Computed values

| Formula | Space group | Theory | Result |
|---|---|---|---|
| beta-RuP4 | - | r2SCAN+D4 | cell volume V 231.9 Å³; number of atoms in the cell 15 |
| FeRh4Ir | Pmmm | r2SCAN meta-GGA | cell volume V (Z = 1) 81.84 Å³; volume per atom 13.64 Å³ |
| VRhTe | F-43m | WC | cell volume V 225.5 Å³; number of formula units Z 4 |
| RbMgBi | P4/nmm | r2SCAN meta-GGA | cell volume V 216.0 Å³; number of atoms in the cell 6 |
| Ra6IrAu | R3 | r2SCAN meta-GGA | cell volume V (hexagonal axes) 1373 Å³; number of atoms in the cell 24; volume per atom 57.19 Å³ |
| TaTe2 | Pa-3 | rev-vdW-DF2 | cell volume V 320.9 Å³; number of atoms in the cell 12 |
| Mn3Rh5 | Amm2 | r2SCAN meta-GGA | cell volume V 220.3 Å³; number of formula units Z 2 |
| cubic BaTiO3 | Pm-3m | DFT-LDA | cell volume V 61.40 Å³; number of formula units Z 1; volume per atom 12.28 Å³ |